First-principles data

| Crystal | Space group | Theory | Band center of the strongest IR absorption [cm-1] | Integrated intensity of the strongest infrared absorption band [km/mol] | Total integrated IR intensity [km/mol] | Highest polar longitudinal optical phonon frequency [cm-1] |
|---|---|---|---|---|---|---|
| BaAsO3 | P1, triclinic | r²SCAN | 690 | 441 | 2593 | 894 |
| double perovskite LiLa2ReO6 | - | r2SCAN and HSE06 | 300 | 999 | 9632 | 691 |
| Ca4OCl6 | P63mc | r²SCAN | 412 | 916 | 3543 | 476 |
| CrBe2 | P63/mmc | r2SCAN and HSE06 | 389 | 217 | 525 | 698 |
| AlWO4 | P2_1/c, monoclinic | r2SCAN+U and HSE06 | 431 | 1327 | 8042 | 819 |